Task: estimate the DFT-r2SCAN result for CrNi2Se4 (Imma).
Answer: elastic constant (C44) 34.7 GPa, elastic constant (C55) 32.5 GPa and elastic constant (C66) 27.3 GPa

Task: estimate the PET-MAD-S 1.6 (machine-learned potential) result for Ir4Mg2Si4Sr (I-42m) (remark: without LO-TO splitting).
Answer: highest zone-center phonon frequency 494 cm⁻¹

Q: What does DFT-HSE06 give for BrGa3Na4O12Si3 (P-43n)?
A: The calculated band gap is 5.69 eV.

Q: What does r2SCAN+U give for CaF6VZn (P-31c)?
A: The field gradient Vzz (Ca) is -0.24 ×10²¹ V/m², the field gradient's asymmetry (Ca) is 0.00, the quadrupole coupling size (Ca) is 0.234 MHz, the highest NQR line (Ca) is 0.050 MHz, the field gradient Vzz (Zn) is 1.16 ×10²¹ V/m² and the field gradient's asymmetry (Zn) is 0.00.